Calculations on Nb2Ti2CN3 (space group Pm) with hybrid DFT (HSE06) yield a calculated bandgap of 0.00 eV.

With hybrid DFT (HSE06), we obtain for cubic Ag3PSe4 (space group No. 215) (remark: doubtful) a calculated bandgap of 0.24 eV.